First-principles data

Gd2ZrO5 (Cmcm), (001) surface, ending in Gd over O
functional: DFT-r2SCAN
outward displacement of the outermost Gd atoms relative to the slab centre: -0.22 Å